{"compound": "chalcophanite (ZnMn3O7·3H2O)", "method": "HSE06", "optical dielectric constant": 4.64, "RI": 2.15, "Δn": 0.557, "sub-gap reflectivity R": 0.134, "optical polarizability [Å³ per formula unit]": 21.8}
{"compound": "C10H4Br2N4S4", "space_group": "P21/c", "method": "rVV10", "effective mass of electrons [m₀]": 1.64}
{"compound": "CdAs2", "space_group": "I4122", "method": "SevenNet-0 (machine-learned potential)", "V/N [A^3/atom]": 26.2}
{"compound": "InS2Sc", "space_group": "R-3m", "system": "electron self-trapping", "method": "r²SCAN", "remark": "no self-trapped carrier was found", "trapping energy [eV]": 0.00}
{"compound": "lanthanum aluminate (11−20)/CuZn(110) interface", "method": "r2SCAN+rVV10", "remark": "this method failed a lab check: a work of adhesion's change between two substrates", "reversible work per unit area to separate the interface into two free surfaces [J m⁻²]": 0.86, "work of adhesion (capped at twice the metal surface energy) [J m⁻²]": 0.86, "Young contact angle θY [°]": 118}
{"compound": "Sn2VCl6", "space_group": "P21/c", "method": "r2SCAN+U+rVV10 shifted to the HSE06 gap", "refractive index n (λ → ∞)": 2.05, "optical dielectric constant": 4.20, "optical constant n at 589 nm": 2.13, "long-wavelength Δn": 0.030, "Δn(589 nm)": 0.043, "Abbe's number": 17}
{"compound": "Mg2Sn2Sr", "space_group": "P21/m", "method": "r²SCAN", "V/N [A^3/atom]": 28.0}
{"compound": "Cs4O10Pu3", "space_group": "Amm2", "method": "r²SCAN", "total spin moment (SOC included) [μB per formula unit]": 7.64}
{"compound": "Cr2CuMnO6", "space_group": "P1", "method": "r2SCAN+U", "magnetic moment per atom [μB/atom]": 0.80}
{"compound": "Ge2Ni11Te4", "space_group": "P4mm", "method": "r2SCAN+rVV10", "5s-projected electron count per Te site in the occupied bands": 1.8, "EF-referenced center of mass of the occupied Te 5s partial DOS [eV]": -12.33, "5p-projected electron count per Te site in the occupied bands": 4.3, "EF-referenced center of mass of the occupied Te 5p partial DOS [eV]": -4.30}
{"compound": "Ba2Cu5GdS6", "space_group": "C2/m", "method": "r2SCAN shifted to the HSE06 gap", "n(589 nm) at 15° from the a axis": 2.79, "refractive index for 589 nm light polarised parallel to the b-axis": 2.90, "refractive index at 17° from [001] at a wavelength of 589 nm": 2.90}
{"compound": "CaGa2Ni4", "space_group": "P42/mnm", "method": "r²SCAN", "bandwidth of hyperbolic dispersion [eV]": 0.00, "average interband dielectric loss factor ε″ over the 800–2500 nm band": 39}
{"compound": "half-Heusler AsIrTi", "method": "HSE06 with spin–orbit coupling", "intrinsic carrier concentration at 900 K [cm⁻³]": 1.4e+16}
{"compound": "BaCa4", "space_group": "R-3m", "method": "r²SCAN", "magnetic moment per atom [μB/atom]": 0.00}
{"compound": "anti-CdI2-type dititanium oxide", "space_group": "P-3m1", "method": "SevenNet-l3i5 (machine-learned potential)", "V/N [A^3/atom]": 12.3}
{"compound": "MoTa2W4", "space_group": "Cm", "method": "r²SCAN", "DOS near EF (about ±0.2 eV) [states/eV per atom]": 0.373}
{"compound": "Ge2NiPd2Ru", "space_group": "P-4m2", "system": "uniaxial [001] strain of +1%", "method": "HSE06", "V/N [A^3/atom]": 14.3}
{"compound": "PtZn3", "space_group": "Pm-3m", "system": "platinum-site manganese, 1 of 8 replaced", "method": "r2SCAN+rVV10", "DOS near EF (about ±0.4 eV) [states/eV per atom]": 0.270, "electron spin polarization in an energy window around EF [%]": -1.63, "total spin moment per cell [μB]": 3.487, "max. atomic spin moment ms [μB]": 3.713}
{"compound": "Al3CoIr2Zr3", "space_group": "P-62m", "method": "r²SCAN", "size of the spin moment per cobalt atom with spin-orbit interaction included [μB]": 0.57}
{"compound": "TiS2", "space_group": "P63mc", "system": "sheet, 5 layers", "method": "rVV10", "cleaving energy [J m⁻²]": 0.42}
{"compound": "AuSnTe3Y", "space_group": "P21/m", "method": "r2SCAN+rVV10", "distance to the convex hull [meV/atom]": 74, "E_coh [eV atom⁻¹]": 3.93, "calculated density [g/cm3]": 7.37, "ΔHf (incl. SOC) [eV atom⁻¹]": -0.725}
{"compound": "bcc lead", "method": "r²SCAN", "real part ε1 of the complex permittivity for 633 nm light": -16, "imaginary permittivity ε″ at 633 nm": 15}
{"compound": "Cu3Ga4Mg2", "space_group": "Fmmm", "method": "r²SCAN", "V/N [A^3/atom]": 15.4}
{"compound": "AsBaFZn", "space_group": "P4/nmm", "system": "barium-site lanthanum, growth conditions giving the lowest defect formation energy", "method": "r2SCAN with HSE06 band edges", "formation energy at the VBM for charge state +1 [eV]": -0.80, "formation energy at the VBM for charge state 0 [eV]": 0.20}
{"compound": "Sr2Ni2Zn3", "space_group": "C2/m", "method": "r²SCAN", "interband part of Im ε(ω) at a photon energy of 3 eV": 9.6, "interband part of Im ε(ω) at a photon energy of 5 eV": 4.1}
{"compound": "SbSnTe2Y4", "space_group": "P2/m", "method": "r2SCAN+rVV10", "Te-5p N(EF) per eV per Te atom": 0.054}
{"compound": "CuNi4Zn", "space_group": "Cmmm", "method": "r²SCAN", "bare plasma frequency ωpl [eV]": 3.89, "vF,rms [×10⁵ m/s]": 2.06, "figure of merit ρ0λ [×10⁻¹⁶ Ω m²]": 9.28, "smallest principal plasma frequency [eV]": 3.30, "maximum plasma frequency [eV]": 4.18, "resistivity–mean free path product along the best axis [×10⁻¹⁶ Ω m²]": 7.92}
{"compound": "ZnC8O4F4·4H2O", "space_group": "P-1", "method": "r2SCAN+rVV10", "distance to the convex hull [meV/atom]": 202, "E_coh [eV atom⁻¹]": 4.75, "calculated density [g/cm3]": 2.31}
{"compound": "HgPbYb", "space_group": "P63/mmc", "method": "r²SCAN", "5d-projected electron count per Yb site in the occupied bands": 1.9, "EF-referenced center of mass of the occupied Yb 5d partial DOS [eV]": -3.63, "4f-projected electron count per Yb site in the occupied bands": 13.8, "EF-referenced center of mass of the occupied Yb 4f partial DOS [eV]": -0.41, "5d-projected electron count per Hg site in the occupied bands": 9.9, "EF-referenced center of mass of the occupied Hg 5d partial DOS [eV]": -7.82}
{"compound": "Ba2Ca2P2Se", "space_group": "I4/mmm", "system": "electrons", "method": "r2SCAN with spin–orbit coupling", "remark": "The undoped crystal's own electrons and holes change the coefficient by 10 μV/K or more up to 10¹⁹ per cm³ at 900 K, and the second set's often at heavier doping and lower temperature too. Those values hang on the gap, and on giving electrons and holes the same relaxation time. r2SCAN usually makes a gap too narrow. HSE06 gives these bands a gap of 1.00 eV", "thermopower at 600 K for a doping level of 1e+18 cm⁻³ [uV/K]": -486, "thermopower at 600 K for a doping level of 1e+19 cm⁻³ [uV/K]": -300, "thermopower at 600 K for a doping level of 1e+20 cm⁻³ [uV/K]": -132}
{"compound": "CrMoO6Sr2", "space_group": "C2/m", "method": "r2SCAN+U", "formation energy per atom [eV atom⁻¹]": -2.73}
{"compound": "Ni3Pt5Si4", "space_group": "I-42m", "system": "I-42m site ordering, fraction of unlike pairs = 42%", "method": "HSE06", "remark": "doubtful: it includes the strain energy of another functional's geometry", "total energy with respect to the I-42m configuration with 75% unlike-atom pairs [meV/atom]": 22.03}